As2S2Se in Immm by r2SCAN => cell volume (Z = 2) 218.2 Å³
Bi3SbS3Te3 in No. 6 by PBE+D3(BJ) => cell volume (10 atoms) 289.3 Å³
NbAg4 in I4/m by BEEF-vdW => cell volume 182.0 Å³, number of atoms in the cell 10
Ag in Fm-3m by r2SCAN+D4 => cell volume 68.19 Å³, number of atoms in the cell 4, volume per atom 17.05 Å³
defect chalcopyrite CdAl2S4 by PBEsol => cell volume (Z = 2) 309.4 Å³
Pt2Pd2Fe5 in No. 12 by MACE-MPA-0 (machine-learned potential) => cell volume 249.5 Å³, number of atoms in the cell 18, volume per atom 13.86 Å³
CsBr in No. 194 by r2SCAN => cell volume 193.9 Å³, number of atoms in the cell 4
Mg4LaGa3 in No. 123 by PET-OMat-S (machine-learned potential) => cell volume (Z = 1) 182.9 Å³
Al4N2PAs in Pmm2 by r2SCAN => cell volume (8 atoms) 121.6 Å³
PbCd4S3Se2 in No. 44 by r2SCAN+rVV10 => cell volume 563.1 Å³, number of formula units Z 2
La2NiAg in No. 123 by r2SCAN => cell volume (4 atoms) 99.06 Å³, volume per atom 24.76 Å³
delta-AuSn in No. 194 by r2SCAN => cell volume (Z = 2) 92.00 Å³
Sc3Ge2 in No. 140 by r2SCAN => cell volume (Z = 28) 2810 Å³
ordered Mg0.5Cd0.5O in No. 160 by SevenNet-0 (machine-learned potential) => cell volume (hexagonal axes) 175.2 Å³, number of atoms in the cell 12
MgS2 in Pa-3 by r2SCAN => cell volume (Z = 4) 226.5 Å³
ZrAgZn in No. 187 by PET-OMAD-S (machine-learned potential) => cell volume (Z = 1) 51.61 Å³, volume per atom 17.20 Å³
Fe2CoP6 in No. 2 by r2SCAN => cell volume 228.4 Å³, number of atoms in the cell 18
cinnabar (HgS) by PET-MAD-S 1.6+D3(BJ) (machine-learned potential) => cell volume 143.6 Å³, number of formula units Z 3
Be3Ga in P-6m2 by PET-OMAD-S (machine-learned potential) (remark: doubtful: it relaxed to a cell whose proportions differ from the given one's by over 8%) => cell volume 42.45 Å³, number of atoms in the cell 4
WMoO6 in No. 103 by PBEsol => cell volume 215.5 Å³, number of formula units Z 2, volume per atom 13.47 Å³
LaAuSiH in P3m1 by PBEsol => cell volume (4 atoms) 66.92 Å³
Cu2Ga2S3Se in No. 5 by PET-OMat-S (machine-learned potential) => cell volume 318.7 Å³, number of formula units Z 2, volume per atom 19.92 Å³
Be4Se3O in No. 215 by LDA => cell volume 108.7 Å³, number of formula units Z 1
VSi2 in No. 139 by TPSS => cell volume (Z = 2) 75.12 Å³